Q: What does HSE give for Cu₂MgIn₂S₅ in Cm, monoclinic?
A: The calculated least direct gap is 1.26 eV.

Q: What does HSE give for C₄H₁₀N₈NiS₂ in C2/c, monoclinic?
A: The calculated least direct gap is 4.30 eV and the calculated band gap with spin-orbit coupling is 4.28 eV.

Q: What does r2SCAN+U give for LiCeSnBr₆ in P-31c, trigonal?
A: The calculated least direct gap is 2.10 eV and the calculated band gap with spin-orbit coupling is 2.02 eV.

Task: estimate the HSE result for RaLaCo2O5 in C2/m.
Answer: calculated least direct gap 2.76 eV and calculated band gap with spin-orbit coupling 2.23 eV